Calculated properties

CrS₆Ti₂ in C2/m, #12 | r²SCAN+rVV10 | monolayer total magnetic moment: 2.44 μB per formula unit | monolayer thickness excluding van der Waals radii: 2.86 Å | layer strain upon isolation from the bulk: -0.4 % | centre-to-centre layer separation in the crystal: 5.91 Å | closest interlayer contact distance: 3.59 Å